La₂RhCoZn₂ (space group #62) was studied in PBE, where its magnetic moment equals 0.00 μB per formula unit.
Within r2SCAN, AgF₃ (space group #20) is found to have a magnetic moment of 0.00 μB per formula unit.
CrTi₃N₄ (space group #221) was studied in r2SCAN, where its magnetic moment equals 2.34 μB per formula unit.
Within r2SCAN, pyrite FeS2 (space group Pa-3) is found to have a magnetic moment of 0.00 μB per formula unit.
Within PBE, MoO₂ (space group #225) is found to have a magnetic moment of 2.00 μB per formula unit.
NaInO (space group #63) was studied in r2SCAN, where its magnetic moment equals 0.00 μB per formula unit.
VMo₃Se₆Te₂ (space group #156) was studied in HSE06+D3(BJ) (remark: another spin order may be lower), where its magnetic moment equals 1.00 μB per formula unit.
Within r2SCAN, Co3Rh2Pd (space group R32) is found to have a magnetic moment of 7.94 μB per formula unit.